Simulation summary

Task: estimate the r²SCAN+U+rVV10 result for Ca$_{2}$Fe$_{2}$O$_{5}$ (space group No. 26).
Answer: largest altermagnetic splitting 0.11 eV, mean altermagnetic splitting 0.029 eV and lead of the best altermagnetic order over the best other 31.2 meV per magnetic atom